Computed values

| Compound | Space group | Functional | Remark | Result |
|---|---|---|---|---|
| BaAs₂F₈ | C2/m | PET-MAD-S 1.6+D3(BJ) (machine-learned potential) | - | unit cell volume (Z = 2) 320.1 Å³ |
| Ti₄V | I4/m | PET-MAD-S 1.6 (machine-learned potential) | doubtful: it relaxed to a cell whose proportions differ from the given one's by over 8% | volume of the conventional unit cell 165.4 Å³; number of atoms in the cell 10 |